Computed values

Within DFT (r2SCAN), Y<sub>3</sub>NiPd<sub>2</sub> intermetallic (P2<sub>1</sub>/m) is found to have a convex hull distance ΔE<sub>hull</sub> of 16 meV per atom, a cohesion energy of 4.93 eV per atom, a DOS(E<sub>F</sub>) of 0.68 per eV per atom, a Sommerfeld parameter γ from the bare DOS at E<sub>F</sub> of 9.60 mJ/(mol K²) and a density of 6.91 g/cc.
Within r2SCAN, harmonic, at constant volume, K<sub>2</sub>ZnS<sub>2</sub> (potassium zinc sulfide) (Ibam) is found to have a harmonic heat capacity C<sub>V</sub> at 298 K (r2SCAN) of 118.0 J/(mol K).